SmMg2Cu9 intermetallic (P63/mmc) was studied in r²SCAN, where its states at the Fermi level equals 0.37 per eV per atom.
CsPu(SO4)2 (R-3) was studied in r2SCAN+U, where its magnetisation equals 0.28 T.
B<sub>3</sub>AlP<sub>3</sub>As (Amm2, No. 38) (external pressure of 1.5 GPa) was studied in HSE, where its lowest optical phonon at the zone centre (negative if imaginary) equals 73.02 cm⁻¹.
Within r2SCAN+rVV10, Sr3CrP3 (Cmce) is found to have a mean electron effective mass of 2.00 electron masses.